Task: estimate the r2SCAN meta-GGA result for Li<sub>5</sub>OCl<sub>3</sub> (space group P6<sub>3</sub>/mcm, No. 193).
Answer: conventional cell volume (Z = 2) 255.1 Å³

Task: estimate the r2SCAN meta-GGA result for monoclinic ZnSiO<sub>3</sub> pyroxene.
Answer: unit-cell volume (40 atoms) 443.6 Å³